Simulation summary

Q: What does DFT-r2SCAN give for spinel Cu2GeO4 [I41/amd]?
A: The magnetic moment is 0.00 Bohr magnetons per atom.

Q: What does DFT-r2SCAN give for Ni1 P1 S1 [Pmn2₁, #31]?
A: The magnetic moment is 0.18 Bohr magnetons per atom.

Task: estimate the DFT-PBEsol result for Co2 Fe1 Ga1 [P4/mmm, #123].
Answer: magnetic moment 1.22 Bohr magnetons per atom
In the lab, Co2 Fe1 Ga1 (Heusler) shows a saturation moment per atom of 1.26 μB.

Task: estimate the LDA (VWN) result for Fe1 Nb1 Pd1 Pt1 [I4̄m2, #119].
Answer: magnetic moment 0.46 Bohr magnetons per atom

Task: estimate the HSE06+D3(BJ) result for a two-dimensional structure of Hf2 S4 Se2 V1 [C2/m, #12] (2L).
Answer: magnetic moment 0.11 Bohr magnetons per atom

Task: estimate the r²SCAN+rVV10 result for Cl6 Hg1 Pa1 Rb2 [R3, #146].
Answer: magnetic moment 0.10 Bohr magnetons per atom

Q: What does DFT-r2SCAN give for Co1 Ir1 Rh2 [I4̄m2, #119]?
A: The magnetic moment is 0.70 Bohr magnetons per atom.

Task: estimate the DFT-r2SCAN result for Hf15NbO32 [P1] (remark: the magnetic order is undecided).
Answer: magnetic moment 0.02 Bohr magnetons per atom

Task: estimate the DFT-r2SCAN result for Fe2Ni [Immm] (+2% biaxial strain in the (010) plane, other dimensions held) (remark: doubtful: it relaxed to a cell whose proportions differ from the given one's by over 8%).
Answer: magnetic moment 2.19 Bohr magnetons per atom

Q: What does rev-vdW-DF2 give for CClF3 [Cmc21]?
A: The magnetic moment is 0.00 Bohr magnetons per atom.

Q: What does DFT-r2SCAN give for Cr2 Mn1 O8 Zr1 [Cm, #8]?
A: The magnetic moment is 0.58 Bohr magnetons per atom.

Q: What does DFT (LDA) give for Hf3VSe8 [R-3m] (remark: doubtful)?
A: The magnetic moment is 0.09 Bohr magnetons per atom.

Task: estimate the DFT-r2SCAN result for O20 Sc1 Zr9 [P1, #1].
Answer: magnetic moment 0.03 Bohr magnetons per atom

Q: What does DFT-r2SCAN give for Ca2Ga2O5 [Pbca]?
A: The magnetic moment is 0.00 Bohr magnetons per atom.

Q: What does DFT-r2SCAN give for Cu2 Ti1 Zr3 [P4mm, #99]?
A: The magnetic moment is 0.00 Bohr magnetons per atom.

Q: What does DFT-HSE06 give for double perovskite Ba₂MnWO₆?
A: The magnetic moment is 0.00 Bohr magnetons per atom.

Q: What does DFT-r2SCAN give for Ti2CoGe2 [C2/m]?
A: The magnetic moment is 0.00 Bohr magnetons per atom.

Q: What does DFT-HSE06 give for Gd1 Ir2 Ti2 [I4/mmm, #139]?
A: The magnetic moment is 1.66 Bohr magnetons per atom.

Q: What does DFT-r2SCAN give for Ni3Pt4Cu [P4/mmm] (at 2.5 GPa)?
A: The magnetic moment is 0.52 Bohr magnetons per atom.

Q: What does DFT-r2SCAN give for Co4 O9 Rh2 [P3̄c1, #165]?
A: The magnetic moment is 0.00 Bohr magnetons per atom.

Task: estimate the DFT-HSE06 result for Co2 Mg1 O3 [Cmmm, #65].
Answer: magnetic moment 0.33 Bohr magnetons per atom

Q: What does r²SCAN+U give for Bi1 Fe1 O3 [R3̄c, #167]?
A: The magnetic moment is 0.00 Bohr magnetons per atom.
Experiment gives Bi1 Fe1 O3 (perovskite) a saturation moment per atom of 0.01 μB (in a saturating field, 5 K, weak ferromagnetism of canted antiferromagnet, epitaxial film, SQUID magnetometry).

Q: What does DFT-PBEsol give for Ga3 Ir1 Ni12 [P4/mmm, #123]?
A: The magnetic moment is 0.21 Bohr magnetons per atom.

Task: estimate the LDA (VWN) result for CuPdNi2 [P2/m].
Answer: magnetic moment 0.30 Bohr magnetons per atom

Task: estimate the LAK result for Cr1 O6 Sc3 [R3̄, #148].
Answer: magnetic moment 0.30 Bohr magnetons per atom

Q: What does rSCAN give for Ba2 F6 Ni1 [P3̄m1, #164]?
A: The magnetic moment is 0.22 Bohr magnetons per atom.

Q: What does DFT-PBEsol give for L21 Fe₂MnSi (remark: in its own antiferromagnetic order)?
A: The magnetic moment is 0.00 Bohr magnetons per atom.
Measurements on it find a saturation moment per atom of 0.44 μB (L2_1).

Q: What does r²SCAN+rVV10 give for CsZnCrTe3 [P21/m]?
A: The magnetic moment is 0.50 Bohr magnetons per atom.

Task: estimate the r²SCAN+rVV10 result for TlSe-type InGaSe₂ [I4/mcm, #140].
Answer: magnetic moment 0.00 Bohr magnetons per atom

Q: What does r²SCAN+rVV10 give for Ac3 K3 Np1 S8 [R3̄m, #166]?
A: The magnetic moment is 0.00 Bohr magnetons per atom.

Task: estimate the DFT-r2SCAN result for Al1 Cu2 Mn1 Se4 [I4̄2m, #121].
Answer: magnetic moment 0.50 Bohr magnetons per atom

Task: estimate the DFT-r2SCAN result for Ge1 Ni3 Si5 [Imm2, #44].
Answer: magnetic moment 0.00 Bohr magnetons per atom